Simulation summary

Au₄KRbP₂ in I-4m2; r²SCAN+rVV10 shifted to the HSE06 gap; computed excess of the optical onset over the energy gap: 0.01 eV; direct absorption onset at α = 10 μm⁻¹: 1.38 eV; direct absorption coefficient at 589 nm: 51 per μm; limiting efficiency of a 0.5-micrometre-thick solar cell based on the direct absorption spectrum: 30.5 %
AgAuS2 in C2/m, +2.25% biaxial strain in the (010) plane; rev-vdW-DF2; atomic volume: 21.0 Å³/atom
Sn₄PdIr₃Mg₂ in P-4m2; r²SCAN; atomic volume: 20.4 Å³/atom
Y₄AsTe₃ in I4/mmm; r²SCAN+rVV10; atomic volume: 27.9 Å³/atom
Zn₆AuCu₅ in Cmmm; r²SCAN; Cu–Zn nearest-neighbor distance: 2.53 Å; Au–Zn nearest-neighbor distance: 2.66 Å
In2MoTeO8 in Cmmm; r²SCAN; λ at the reflectance dip: 500 nm; R at the reflectance dip: 12 %
Hf₃GeO₈ in I-42m; HSE; computed band-gap energy: 6.37 eV
Nb₅Sr₂O₉ in P4/mmm, O hopping between interstitial positions, path: the easiest; r²SCAN on a learned potential's paths; migration barrier: 0.57 eV
SnZrF₆ in Fm-3m; r²SCAN (remark: has imaginary modes); softest phonon mode frequency (negative if unstable): -84 1/cm; largest phonon frequency in the Brillouin zone: 605 1/cm
MoNbKO₆ in P3; r²SCAN; ΔEf: -2.45 eV atom⁻¹
GaInIrCa in Cmc2₁; r²SCAN; Bader volume averaged over Ca sites: 13.8 Å^3; Bader volume averaged over Ir sites: 26.9 Å^3; Bader volume averaged over In sites: 23.4 Å^3; Bader volume averaged over Ga sites: 18.6 Å^3
RuV₂ in I4/mmm; PET-OMAD-S (machine-learned potential) (remark: without LO-TO splitting); highest-frequency Γ mode without LO–TO splitting: 362 1/cm